Computed values

Task: estimate the TM result for a nanosheet of In4S5Br (far pair) (remark: doubtful).
Answer: IP 4.42 eV

Task: estimate the DFT (r2SCAN) result for Hf7TiO16 (P-1).
Answer: energy offset between the first and second valence bands 0.07 eV

Q: What does r²SCAN+U+rVV10 give for CsCuCl3 (C2/c)?
A: The cesium electric field gradient (V_zz) is 5.55 ×10²¹ V/m², the electric field gradient asymmetry η at the cesium nucleus is 0.02, the abs(C_Q) for Cs is 0.460 MHz, the Cs NQR frequency ν_NQR (highest line) is 0.099 MHz, the copper electric field gradient (V_zz) is -16.4 ×10²¹ V/m² and the electric field gradient asymmetry η at the copper nucleus is 0.30.

Q: What does DFT (r2SCAN) give for orthorhombic Li4Si2H (Cmmm, no. 65)?
A: The lightness (L*) is 63, the CIE a* is -2, the yellowness (b*) is -2 and the C* value in CIELAB color space is 3.

Task: estimate the DFT (r2SCAN) result for monoclinic Li5Mg2Ag5(20-3) (C2/m, no. 12).
Answer: electron work function 2.84 eV

Task: estimate the DFT (r2SCAN) result for Ba2PrRuO6 (C2/m) (at 300 K).
Answer: median phonon MFP for thermal transport 2.6 nm, thermal-conductivity-weighted median phonon group velocity 2.1 km/s and median heat-carrier lifetime 1.5 ps

Task: estimate the r²SCAN+rVV10 result for a film of Fm-3m TaC(100) on Fm-3m TiN(100).
Answer: interfacial work of separation 3.34 J/m2, minimum interfacial distance 2.17 Å and work function difference (TaC minus TiN) 1.01 eV

Task: estimate the DFT (r2SCAN) result for monoclinic Bi2MgMnS4Br2 (C2/m, no. 12).
Answer: energy separation to the next valence band of the same spin 0.21 eV

Q: What does DFT-PBEsol give for orthorhombic Nb2N (Pnnm, no. 58)?
A: The intrinsic resistivity at 300 K is 18.0 μΩ·cm.
Measurements on Nb2N (phase not stated) find a resistivity of 142 μΩ cm (293 K).

Task: estimate the r²SCAN+rVV10 result for a film of P6_3/mmc WS2(0001) on R-3m B6As(0001), fit 2.
Answer: interfacial work of separation 0.266 J/m2, minimum interfacial distance 1.99 Å and interface dipole 0.443 eV

Q: What does PBEsol with spin–orbit coupling give for Mg2IrAg2 (I4/mmm)?
A: The temperature coefficient of resistivity at room temperature is 0.35 % per K, the electrical resistivity at 77 K is 1.6 μΩ·cm, the ρ_wire (8 nm, 300 K, best of three axes) is 23 μΩ·cm, the current-weighted carrier mean free path ℓ (300 K) is 18 nm, the Drude relaxation time at room temperature is 19 fs and the electronic thermal conductivity from the Wiedemann–Franz law at room temperature is 93 W/m-K.

Q: What does DFT (r2SCAN) give for tetragonal YPa2S3 (I4/mmm, no. 139)?
A: The formation enthalpy is -1.91 eV per atom.